- Sr₂AuGa₅ in Cmcm: DFT (r2SCAN) nearest neighbours (Au–Ga) 2.58 Å, nearest neighbours (Ga–Ga) 2.59 Å, nearest neighbours (Sr–Ga) 3.22 Å, nearest neighbours (Sr–Au) 3.30 Å
- Ba6Si2Sb in Immm: DFT (r2SCAN) states at the Fermi level per eV per atom of its element (Ba 5d) 0.35, states at the Fermi level per eV per atom of its element (Si 3p) 0.078, states at the Fermi level per eV per atom of its element (Sb 5s) 0.005, states at the Fermi level per eV per atom of its element (Sb 5p) 0.028